First-principles data

crystal	symmetry	case	theory	result
NaSr3RuO6	R-3c	-	DFT (r2SCAN)	Vzz(Na) -1.63 ×10²¹ V/m²; electric field gradient asymmetry η at the sodium nucleus 0.00; magnitude of the Na quadrupole coupling constant 4.10 MHz; max. NQR freq. (Na) 2.05 MHz; Vzz(Sr) -6.30 ×10²¹ V/m²; electric field gradient asymmetry η at the strontium nucleus 0.29
SrRu2O6	P-31m	(0001) face, terminated by a half layer of Sr over 3 O	DFT (r2SCAN)	surface relaxation Δz of the outer Sr atoms (relative to the slab center, outward positive) -0.49 Å